| Crystal | Symmetry | System | Theory | Remark | Energy of formation [eV/atom] | experiment |
|---|---|---|---|---|---|---|
| Hf4Ru7As6 | Im-3m | - | r2SCAN | - | -0.7 | - |
| molybdenum monocarbide (MoC) | #221 | - | r2SCAN | - | 0.7 | MoC (phase not stated): formation enthalpy -2 kcal/mol, or -0.0434 eV/atom (298 K) |
| ZrFe3 | R-3m | - | r2SCAN | - | -0.1 | - |
| CaZnGa4O8 | F-43m | - | PBEsol | - | -2.1 | - |
| VNi5 | #12 | - | r2SCAN | - | -0.1 | - |
| Ni2AgAl3 | #123 | - | HSE06 | doubtful: it includes the strain energy of another functional's geometry | -0.5 | - |
| Ta3Cu2 | #139 | - | HSE06 | doubtful: it includes the strain energy of another functional's geometry | 0.0 | - |
| Pb3SnTe4 | #123 | - | PET-MAD-S 1.6 (machine-learned potential) | - | -0.5 | - |
| AgGa4AlSe8 | P-42m | - | PBEsol | - | -0.6 | - |
| Tl3Mn2PaTe6 | #12 | - | r2SCAN+rVV10 | - | -0.6 | - |
| 1T-PtS2 | P-3m1 | on the r2SCAN+rVV10 structure | RPA | - | -0.4 | formation enthalpy -108.8 kJ/mol |
| Rb2HgF5 | #123 | - | LDA | - | -2.3 | - |